At the r²SCAN with HSE06 band edges level, the point defect Hg_Cd in Cd2 Hg1 O3 (space group R-3m, No. 166) (in equilibrium with the host's decomposition products) shows a formation energy with the Fermi level at midgap of 0.56 eV. At the r²SCAN with HSE06 band edges level, the point defect Si_N in Ba5 N6 Si2 (space group P212121, No. 19) (4a site (0.14, 0.56, 0.56), in equilibrium with the host's decomposition products) (remark: further charges may be stable) shows a formation energy with the Fermi level at midgap of 5.96 eV. At the r²SCAN with HSE06 band edges level, the point defect N_O in As1 Nb1 O5 (space group P4/n, No. 85) (at (0.05, 0.7, 0.77), Wyckoff 8g, synthesis conditions most conducive to this defect) (remark: further charges may be stable) shows a formation energy with the Fermi level at midgap of 4.13 eV. At the r²SCAN with HSE06 band edges level, Zn on In's site in Cu2ZnIn2S5 (space group Cm) (site 2a at 0.8 0 0.82, in the growth that favours it most) shows a formation energy with the Fermi level at midgap of -0.11 eV. According to r²SCAN with HSE06 band edges, the point defect V_O in Cs1 O8 P2 Sb1 (space group P-3, No. 147) (2d site at (1/3, 2/3, 0.15), at the chemical potential limit minimizing the defect formation energy) (remark: further charges may be stable) has a formation energy with the Fermi level at midgap of 2.19 eV. At the r²SCAN with HSE06 band edges level, the point defect O_i in norsethite BaMg(CO3)2 (space group R-3c, No. 167) (at the chemical potential limit most favorable to the defect) (remark: further charges may be stable) shows a formation energy with the Fermi level at midgap of 1.77 eV. At the r²SCAN with HSE06 band edges level, the point defect Cl_O in O3-NaRhO2 (at the chemical potential limit most favorable to the defect) (remark: further charges may be stable) shows a formation energy with the Fermi level at midgap of 3.31 eV. At the r²SCAN+rVV10 with HSE06 band edges level, the point defect Mg_In in Cs2 In1 P2 Rb1 (space group Ibam, No. 72) (at the chemical potential limit most favorable to the defect) (remark: further charges may be stable) shows a formation energy with the Fermi level at midgap of 0.72 eV. At the r²SCAN+rVV10 with HSE06 band edges level, the point defect Al_Sn in kesterite Ag2ZnSnTe4 (at the chemical potential limit most favorable to the defect) shows a formation energy with the Fermi level at midgap of 0.02 eV. At the r²SCAN with HSE06 band edges level, Bi vacancy in kyawthuite (BiSbO4) (space group C2/c) (in the growth that favours it most) (remark: further charges may be stable) shows a formation energy with the Fermi level at midgap of 3.54 eV. At the r²SCAN with HSE06 band edges level, the point defect Ta_Ga in wolframite-type GaTaO4 (at the chemical potential limit most favorable to the defect) shows a formation energy with the Fermi level at midgap of -1.85 eV. At the r²SCAN+rVV10 with HSE06 band edges level, Sb vacancy in BiSb3Se6 (space group P21/m) (site 2e at 0.59 0.25 0.64, in the growth that favours it most) shows a formation energy with the Fermi level at midgap of 0.12 eV. According to r²SCAN with HSE06 band edges, the point defect H_i in 3R-CuInO2 (at the chemical potential limit most favorable to the defect) (remark: further charges may be stable) has a formation energy with the Fermi level at midgap of 1.37 eV. At the r²SCAN with HSE06 band edges level, the point defect Na_i in diamond (C) (at the chemical potential limit most favorable to the defect) (remark: further charges may be stable) shows a formation energy with the Fermi level at midgap of 17.55 eV. According to r²SCAN with HSE06 band edges, Si on As's site in Zn2As2O7 (space group C2/c) (site 8f at 0.24 0.02 0.54, in the growth that favours it most) (remark: further charges may be stable) has a formation energy with the Fermi level at midgap of 1.19 eV. At the r²SCAN with HSE06 band edges level, F on O's site in NaPr(SeO4)2 (space group P-1) (site 2i at 0.44 0.41 0.18, in equilibrium with the phases into which the crystal would decompose) shows a formation energy with the Fermi level at midgap of 1.64 eV.